Simulation summary

When SrCa<sub>3</sub>Zn<sub>6</sub>Ga<sub>2</sub> intermetallic [R3m] is calculated with r2SCAN+SOC, the atomic volume is 20.3 Å³ per atom.